First-principles data

Q: What does r2SCAN+U give for BaHo2CoO5 (space group Pnma)?
A: The Néel temperature excluding 4f moments is 4.6 K, the mean-field transition temperature TMF without 4f moments is 6.9 K, the Weiss temperature neglecting the 4f magnetic moments is -5.0 K, the bandwidth of the spin-wave dispersion is 1.5 meV, the maximum spin-wave velocity is 0.89 km s⁻¹ and the slowest magnon speed is 0.21 km s⁻¹.